Calculated properties

DFT-r2SCAN predicts that Li2O3(O2) (Pmn2_1, orthorhombic) has a cell volume V of 140.8 Å³ and a number of formula units Z of 2.
PET-OMAD-S (machine-learned potential) gives Hg2Zn3Se4Te (Cm, monoclinic) a cell volume V of 520.1 Å³, a number of formula units Z of 2 and a volume per atom of 26.00 Å³.
WC predicts that Pt2Mo-type VNi2 (Immm, orthorhombic) has a cell volume V (6 atoms) of 66.09 Å³.
DFT-PBEsol gives MgLiN (F-43m, cubic) a cell volume V of 122.4 Å³ and a number of atoms in the cell of 12.
DFT-r2SCAN gives Na4SnO4 (P-1) a cell volume V of 267.1 Å³, a number of atoms in the cell of 18 and a volume per atom of 14.84 Å³.
GFN1-xTB (tight binding) predicts that GaInN2 (Cm, monoclinic) has a cell volume V of 478.4 Å³, a number of formula units Z of 8 and a volume per atom of 14.95 Å³.
DFT (LDA) predicts that Ge2Ga2Te5 (P-3m1, trigonal) has a cell volume V (Z = 1) of 232.5 Å³.
DFT-PBEsol gives zinc silicon nitride (ZnSiN2) (R-3m, rhombohedral) a cell volume V (hexagonal axes) of 102.4 Å³ and a number of formula units Z of 3.